crystal & symmetry & case & method & remark & result \\
\hline
Ca3Zn2 & P42/mnm, #136 & - & r2SCAN meta-GGA & - & principal EFG component Vzz at the Zn site 0.90 ×10²¹ V/m²; EFG asymmetry (Zn) 0.62; Zn quadrupolar coupling constant CQ (absolute value) 2.64 MHz; Zn NQR frequency ν_NQR (highest line) 0.744 MHz \\
Cr2TiSe4 & Cm & - & r2SCAN meta-GGA & - & second-order elastic constant C44 38.4 GPa; second-order elastic constant C55 40.4 GPa; second-order elastic constant C66 28.5 GPa; second-order elastic constant C15 -6.4 GPa; second-order elastic constant C25 1.4 GPa; second-order elastic constant C35 1.8 GPa \\
Ba4BiAsO & I4mm & - & r2SCAN with spin–orbit coupling & The undoped crystal's own electrons and holes change the coefficient by 10 μV/K or more up to 10¹⁸ per cm³ at 600 K and up to 10¹⁹ at 900 K, and the second set's often at heavier doping and lower temperature too. Those values hang on the gap, and on giving electrons and holes the same relaxation time. r2SCAN usually makes a gap too narrow. HSE06 gives these bands a gap of 0.70 eV & intrinsic electrical conductivity divided by the relaxation time at 300 K 3.1e-05 ×10¹⁸ per Ω m s; intrinsic electrical conductivity divided by the relaxation time at 600 K 0.015 ×10¹⁸ per Ω m s; intrinsic electrical conductivity divided by the relaxation time at 900 K 0.15 ×10¹⁸ per Ω m s \\
La8CoNi2Ru & P2/m, #10 & - & r2SCAN meta-GGA & - & mean net atomic charge of La from Bader analysis 0.91 e; mean net atomic charge of Co from Bader analysis -1.76 e; mean net atomic charge of Ni from Bader analysis -1.74 e; mean net atomic charge of Ru from Bader analysis -2.05 e \\
Ca4MgAl2Si3O14 & P1, #1 & - & r2SCAN with spin–orbit coupling & - & VB spin splitting 0.00 meV; conduction band spin-splitting energy 0.00 meV \\
CsAgC2 & P42/mmc, #131 & - & r2SCAN with spin–orbit coupling & - & VB spin splitting 0.00 meV; valence-band spin-splitting strength αv 0.00 eV Å; conduction band spin-splitting energy 0.00 meV; conduction-band spin-splitting constant α 0.00 eV Å \\
BaSrYNbO6 & F-43m & - & r2SCAN shifted to the HSE06 gap & - & energy at which direct absorption first reaches 10 per micrometre 5.01 eV; linear absorption coefficient (direct transitions, 589 nm) 0.00 per μm; ideal solar cell efficiency for a 0.5 μm thick absorber with direct absorption only 0.0 % \\
Rb2Ag4S3 & C2/m, #12 & missing silver atom, 4i Wyckoff site with reduced coordinates (0.49, 0, 0.63) & HSE06 hybrid DFT & - & (0/1-) charge transition level above the VBM 0.03 eV; (0/1-) charge transition level below the CBM 0.91 eV \\
Rb5KBr6 & C2/m, #12 & - & r2SCAN+rVV10 & - & distance to the convex hull 5 meV atom⁻¹; atomization energy per atom 3.14 eV/atom; volumetric mass density 3.33 g/cm³ \\
cuspidine-type Pr4Ga2O9 & - & native praseodymium interstitial, at the chemical potential limit most favorable to the defect & r2SCAN with HSE06 band edges & - & ΔEf(q = +3) with the Fermi energy at the VBM -6.94 eV \\
FeCo (110) [Pm-3m]/SrTiN2 (001) [P4/nmm] junction & - & - & r2SCAN+rVV10 & - & shortest interfacial contact distance 1.97 angstrom; interfacial dipole 3.26 eV \\
Hf5Te4 (100) [I4/m]/Au2O3 (010) [Fdd2] junction & - & - & r2SCAN+rVV10 & - & shortest interfacial contact distance 1.84 angstrom; interfacial dipole -2.38 eV \\